Simulation summary

r2SCAN with HSE06's opening predicts that the amorphous-SiO2/mostly crystalline HfO2 interface with an oxide layer of La and Pa in a 50:50 ratio (remark: a learned potential made the glass) has a theoretical slab band gap of 4.254 eV.
r2SCAN with HSE06's opening predicts that amorphous SiO2/largely crystalline HfO2 with an oxide layer of 50% Sr and 50% Ta (remark: a learned potential made the glass) has a theoretical slab band gap of 4.850 eV.